Computed values

compound & space group & system & functional & remark & result & observed \\
\hline
Br1 Ca1 Cl5 Mg1 Tl2 & P1 & at 3 GPa & r2SCAN meta-GGA & - & minimum optical phonon frequency ω$_{min}$ at the Γ point (imaginary modes negative) 34.50 cm⁻¹; mean electronic dielectric constant ε$_{∞}$ 3.653; polarization-averaged long-wavelength refractive index 1.911 & - \\
Zr3Pt4Zn2 & C2/m & - & r2SCAN meta-GGA & - & zinc electric field gradient (V$_{zz}$) -2.96 ×10²¹ V/m²; quadrupole asymmetry parameter for zinc 0.10; magnitude of C$_{Q}$(Zn) 8.72 MHz; frequency of the uppermost Zn NQR line 2.61 MHz & - \\
K3NaMo2O8 & C2/c & - & r2SCAN meta-GGA & - & conduction-band density-of-states effective mass 6.2 m₀; effective density of states in the conduction band at room temperature 3.8e+20 cm⁻³; CB1–CB2 separation 0.03 eV; effective mass of holes 12 m₀; density of states effective mass of holes 20 m₀; effective DOS N$_{v}$ (T = 300 K) 2.2e+21 cm⁻³ & - \\
C$_{12}$H$_{15}$N$_{3}$O & P-1 & - & r2SCAN+rVV10 & - & ⟨V$_{Bader}$⟩(C) 9.4 Å^3; ⟨V$_{Bader}$⟩(H) 6.2 Å^3; ⟨V$_{Bader}$⟩(O) 16.9 Å^3; ⟨V$_{Bader}$⟩(N) 13.3 Å^3 & - \\
cubic vacancy-ordered double perovskite Rb$_{2}$SnI$_{6}$ & - & conduction electrons & r2SCAN with spin–orbit coupling & The undoped crystal's own electrons and holes change the coefficient by 10 μV/K or more up to 10¹⁸ per cm³ at 300 K, up to 10¹⁹ at 600 K and up to 10¹⁹ at 900 K, and the second set's often at heavier doping and lower temperature too. Those values hang on the gap, and on giving electrons and holes the same relaxation time. r2SCAN usually makes a gap too narrow. HSE06 gives these bands a gap of 0.56 eV & peak relaxation-time-normalized power factor at room temperature 1.9 ×10¹⁰ W/(m K² s); peak relaxation-time-normalized power factor at 600 K 5.1 ×10¹⁰ W/(m K² s); peak relaxation-time-normalized power factor at 900 K 8.9 ×10¹⁰ W/(m K² s) & - \\
Ca1 Na2 O12 V4 & P4/nbm & - & r2SCAN meta-GGA & - & E(VB) − E(VB−1) 0.00 eV & - \\
paraelectric hexagonal YMnO$_{3}$ & - & - & r2SCAN+U and HSE06 & - & ε$_{inf}$ 4.56; vibrational part of the static dielectric constant 25.7; refractive index n 2.13; refractive index anisotropy (Δn) 0.016; sub-bandgap reflectance 0.131; electronic contribution to the polarizability 8.10 Å³ per formula unit & YMnO3 (hexagonal, P63cm): refractive index = 4 (far infrared, 15 to 50 cm-1, far-infrared transmission) \\
Ga3 In1 S2 Te2 & P3m1 & at 1.5 GPa & HSE06+D3(BJ) & - & calculated smallest direct gap 0.692 eV & - \\